DFT results

- lithium potassium tungstate (space group I$\bar{4}$, tetragonal): PBE0 cell volume V (Z = 2) 272.0 Å³